Calculated properties

MnAgZn6 (P4/mmm, no. 123) / r2SCAN / plasma frequency: 7.02 eV / rms Fermi velocity: 9.64 ×10⁵ m/s / resistivity times mean free path: 10.8 ×10⁻¹⁶ Ω m² / lowest plasma frequency: 6.57 eV / highest plasma frequency: 7.23 eV / resistivity times mean free path along best axis: 10.1 ×10⁻¹⁶ Ω m²
TmZn2 (Imma, no. 74) / r2SCAN (remark: 4f levels left out) / computed band gap: 0.00 eV